{"formula": "NaTlCu₂Te₂", "sg": "P3̄m1", "xc": "WC", "unit-cell volume (6 atoms) [Å³]": 150.4}
{"formula": "Cs₂PdI₄", "sg": "P4/mmm", "xc": "r²SCAN+rVV10", "unit-cell volume (Z = 1) [Å³]": 342.7, "volume per atom [Å³]": 48.96}
{"formula": "AgCuAlGaTe₄", "sg": "I4̄", "xc": "DFT (PBEsol)", "unit-cell volume (Z = 2) [Å³]": 452.7}
{"formula": "cubic Ti₃Sb", "xc": "SevenNet-0 (machine-learned potential)", "unit-cell volume [Å³]": 142.5, "number of atoms in the cell": 8}
{"formula": "Cu₃P₄S₃Br₃", "sg": "Pnma", "xc": "r2SCAN meta-GGA", "unit-cell volume (52 atoms) [Å³]": 1231}
{"formula": "Mg₃Nb₂O₈", "sg": "C2/c", "xc": "r²SCAN+U", "unit-cell volume [Å³]": 574.6, "number of formula units Z": 4}
{"formula": "LaIn₄AgS₈", "sg": "R3m", "xc": "r2SCAN meta-GGA", "unit-cell volume (hexagonal axes, Z = 3) [Å³]": 1025}
{"formula": "Ca₂NiIr₄Ge₃", "sg": "P4̄m2", "xc": "r2SCAN meta-GGA", "unit-cell volume (Z = 1) [Å³]": 174.6}